Simulation summary

We ran r²SCAN on orthorhombic NH4Li2Be2F7 (Pnma, No. 62) and found that its hole mass (along c) is 25 m_e, its hole mass (along a) is 37 m_e and its hole mass (along b) is 39 m_e.
When trigonal Ac3FeGa2O9 (P-3m1, No. 164) is calculated with r2SCAN+U, the hole mass (in the ab plane) is 0.99 m_e and the hole mass (along c) is 1.2 m_e.
When tetragonal CaBiSe2F (P4/nmm, No. 129) is calculated with r2SCAN+rVV10, the hole mass (in the ab plane) is 0.13 m_e.
We ran r²SCAN on monoclinic TaVIr2Ge2 (Pm, No. 6) and found that its hole mass (at 2° from the normal to the ab plane) is 0.85 m_e and its hole mass (across that direction) is 0.80 m_e.
When KNaSnS3 (Cmcm) is calculated with r2SCAN+rVV10, the hole mass (along a) is 0.53 m_e, the hole mass (along c) is 6.5 m_e and the hole mass (along b) is 29 m_e.
We ran r2SCAN+rVV10 on C22H19CuN3O5S (P1) and found that its hole mass (at 3° from [011]) is 22 m_e.
We ran r2SCAN+rVV10 on orthorhombic Ba2SnSe3F2 (Pnma, No. 62) and found that its hole mass (along c) is 0.77 m_e, its hole mass (along a) is 1.2 m_e and its hole mass (along b) is 16 m_e.
When triclinic C13H14O2S2 (P-1, No. 2) is calculated with r2SCAN+rVV10, the hole mass (at 22° from [111]) is 9.5 m_e, the hole mass (at 5° from [1−11]) is 13 m_e and the hole mass (at 12° from [10−1]) is 21 m_e.
When tetragonal InCrCl2F (P4/mmm, No. 123) is calculated with r2SCAN+U, the hole mass (in the ab plane) is 0.45 m_e.
We ran r²SCAN on orthorhombic Ag3(NO3)2(N3) (Cmc21, No. 36) and found that its hole mass (along c) is 1.1 m_e, its hole mass (along b) is 6.4 m_e and its hole mass (along a) is 20 m_e.
We ran r²SCAN on 8H-SiC (P63mc, No. 186) and found that its hole mass (in the ab plane) is 1.1 m_e and its hole mass (along c) is 1.3 m_e. Measurements on SiC (6H, P63mc) find a hole mass of 0.66 m_e (in the basal plane) and a hole mass of 1.85 m_e (along c, 298 K).
We ran r2SCAN+rVV10 on Tl3Bi2ScTe6 (C2/m) and found that its hole mass (normal to the ab plane) is 0.33 m_e, its hole mass (along a) is 0.77 m_e and its hole mass (along b) is 0.91 m_e.
We ran r²SCAN on tetragonal FrZn4P3 (P4/mmm, No. 123) and found that its hole mass (in the ab plane) is 0.54 m_e and its hole mass (along c) is 2.9 m_e.
When orthorhombic RbMnScSe3 (Cmcm, No. 63) is calculated with r2SCAN+rVV10, the hole mass (along b) is 1.2 m_e, the hole mass (along c) is 3.8 m_e and the hole mass (along a) is 9.2 m_e.